Computed values

compound & symmetry & theory & result \\
\hline
V3NbN4 & Pmm2 & PBEsol+DMFT & Sommerfeld coefficient 2.192 mJ/(mol K²) \\
Hf2MnCo & P4/mmm & r2SCAN & distance to the convex hull 66 meV atom⁻¹; E_coh per atom 5.38 eV/atom; DOS at E_F 0.45 per eV per atom; unrenormalised electronic heat capacity coefficient 4.28 mJ/(mol K²); ρ_calc 12.52 g cm⁻³; formation energy with SOC -0.224 eV/atom \\